cobalt(II) tantalate in P321 by r²SCAN+U => shortest Ta–O distance 1.90 angstrom, shortest Co–O distance 2.07 angstrom
Y2Ru2Ir3B4 in Fmmm by r2SCAN => plasma frequency ωp 3.12 eV, square root of the mean-square Fermi velocity 3.03 ×10⁵ m/s, product of electrical resistivity ρ and carrier mean free path λ 17.8 ×10⁻¹⁶ Ω m², lowest free-carrier plasma energy 2.80 eV, ωp,max 3.64 eV, ρλ product along the best axis 15.2 ×10⁻¹⁶ Ω m²
LaZnAsN in P63mc by r2SCAN => average Bader volume of La 21.1 Å^3, average Bader volume of Zn 14.7 Å^3, average Bader volume of As 29.3 Å^3, average Bader volume of N 16.6 Å^3
CsBaIrH6 in F-43m, (1 1 0) surface plane, 8.8 Å film by HSE06 => E_vac − E_VBM 4.9 eV
La3Al2VO9 in C2/m by r²SCAN+U => absolute value of the nuclear quadrupole coupling constant of vanadium 9.84 MHz, maximum vanadium nuclear quadrupole resonance (NQR) frequency 2.11 MHz
Heusler YCu2In in Fm-3m by r2SCAN => bulk modulus B 94 GPa
Pt(110)/tetragonal BaTiO3(100), lattice match 3 by r²SCAN+rVV10 (remark: this method failed a lab check: work of separation) => ideal work of separation (W_sep) 1.67 J m-2
lead diformate in P212121 by r²SCAN and r²SCAN+rVV10 => max. EO coefficient rij 1.26 pm/V, maximum n³r 7.82 pm/V, max. EO figure of merit n³r/εr (εr parallel to the field) 0.57 pm/V
Ta3Nb2VC6 in P3m1, Ti substituting for Ta (site 2 of 3), 1 in 12 by HSE06 (remark: doubtful: the cells may differ in a second way, such as a distortion that only some of them made, so their differences needn't come from the stated change) => energy of substitution -1.0 eV
MnCo5Ge3 in P63/mcm by r2SCAN (remark: the magnetic order is undecided) => magnetic moment per atom 0.6 μB per atom
Ag2InGaS4 in I-4, missing Ag atom (VAg), site 2c at 0 0.5 0.25 by r²SCAN with HSE06 band edges => trap level Et − Ev (-/0) 0.10 eV, trap depth Ec − Et (-/0) 1.73 eV
TiAlO3 in R-3 by SOGGA => magnetic moment per atom 0.2 μB per atom
TaW5Mo in Fmm2 by r2SCAN => a-axis lattice constant 3.179 angstrom, b 4.511 angstrom, cell parameter along the c axis 31.46 angstrom, density 17.61 g/cm3, average nearest-neighbour interatomic distance 2.733 angstrom
hexagonal InGaO3 by r2SCAN => percent a-axis strain at 1% volumetric strain 0.32, percentage change in lattice constant c for a volume change of 1% 0.35
NbMo2CN2 in Amm2 by HISS+SOC => DOS near EF (about ±0.2 eV) 0.288 states/eV per atom
monoclinic HfO2 in P21/c, N on O's site next to interstitial Li by HSE06 => trap level Et − Ev (2+/3+) 1.42 eV, trap depth Ec − Et (2+/3+) 4.27 eV, trap level Et − Ev (0/2+) 1.43 eV, trap depth Ec − Et (0/2+) 4.25 eV
Sr2ReO3N in Cmcm by r2SCAN => average Sr Bader charge 1.58 e, average Re Bader charge 2.26 e, average O Bader charge -1.36 e, average N Bader charge -1.33 e
PbBiCu4FeS6 in Pmc21 by r2SCAN => number of electrons in occupied 6s states per Pb atom 2.0, Pb 6s-band center vs. VBM (occupied states) -7.96 eV, number of electrons in occupied 6p states per Pb atom 1.5, number of electrons in occupied 6s states per Bi atom 1.9, Bi 6s-band center vs. VBM (occupied states) -10.87 eV, number of electrons in occupied 6p states per Bi atom 2.3
Ba3LaInS6 in R-3c by r²SCAN+rVV10 => electron effective mass mn* (density of states) 0.50 m₀, conduction band effective density of states Nc at 300 K 8.9e+18 per cm³, CB1–CB2 separation 0.19 eV, effective mass of holes 2.1 m₀, m*_DOS,h 5.7 m₀, valence-band effective DOS at 300 K 3.4e+20 per cm³
WAl2 in Cmcm by r2SCAN => E_form -0.1 eV/atom
Y4PdO7 in C2/m by PBEsol => E_form -3.1 eV/atom
Ba3SnSi2O8 in C2 by r2SCAN => magnetic moment per atom 0.0 μB per atom
Sr2CaIn2As4 in C2/m by HSE06 => computed VBM–CBM gap 0.7 eV
Al5N2P2As in Imm2 by PBEsol => lowest q = 0 optical phonon frequency ν_opt (minus sign if imaginary) 82.50 1/cm, ⟨ε∞⟩ 8.175, n∞ (orientational average) 2.859